DFT results

SrY12Co6 (Im-3) by r²SCAN → energy above hull 85 meV/atom, cohesive energy 4.18 eV/atom, states at Fermi level 0.59 per eV per atom, unenhanced Sommerfeld coefficient 26.2 mJ/(mol K²), density 5.06 g/cm³
MoTi7N8 (#225) by r²SCAN → energy above hull 29 meV/atom, cohesive energy 6.53 eV/atom, states at Fermi level 0.40 per eV per atom, unenhanced Sommerfeld coefficient 15.2 mJ/(mol K²), density 5.91 g/cm³